Calculated properties

HSE12 gives cubic Ca3 Y1 in Pm-3m a unit cell volume (Z = 1) of 163.0 Å³.